MGGAC run on Rb2CuF5 in P4/mmm (remark: not the ground state) finished: magnetic moment per formula unit = 2.00 μB
DFT-r2SCAN run on BPH in P63mc finished: magnetic moment per formula unit = 0.00 μB
r²SCAN+rVV10 run on Tl3YO in P4/nmm, #129 finished: magnetic moment per formula unit = 0.00 μB
LDA+U run on CrNiNa2F7 in Imma, #74 finished: magnetic moment per formula unit = 5.00 μB
DFT-PBEsol run on FePd2Co in P2/m, #10 (remark: another spin order may be lower) finished: magnetic moment per formula unit = 5.36 μB
DFT-r2SCAN run on Rb2SbF5 in Cmcm, #63 finished: magnetic moment per formula unit = 0.00 μB
DFT-r2SCAN run on TaNiN2 in C2/m, #12 (remark: the magnetic order is undecided) finished: magnetic moment per formula unit = 0.00 μB
MS2 run on C15 LaRu2 in Fd-3m finished: magnetic moment per formula unit = 0.28 μB
DFT-r2SCAN run on AlZnLi3S4 in P21, #4 finished: magnetic moment per formula unit = 0.00 μB
r²SCAN+rVV10 run on La2NF in R-3m, #166 finished: magnetic moment per formula unit = 0.00 μB
PBE+U run on Na2CrP2O8 in Pba2 (remark: another spin order may be lower) finished: magnetic moment per formula unit = 2.00 μB
r²SCAN+rVV10 run on Rb2Eu2BiSb in P4mm finished: magnetic moment per formula unit = 14.00 μB